Calculated properties

H$_4$Li$_4$OS$_3$ in Pm; DFT-r2SCAN; volume of the unit cell: 159.6 Å³; number of formula units Z: 1; volume per atom: 13.30 Å³
BaCoH$_6$Na in F-43m; DFT-r2SCAN; unit cell volume (Z = 4): 433.8 Å³
MgSr2Zn in Fm-3m; MS0; volume of the unit cell: 537.1 Å³; number of formula units Z: 4
Ti2PtPdSi4 in Pm; PET-MAD-S 1.6 (machine-learned potential); unit cell volume (Z = 1): 119.1 Å³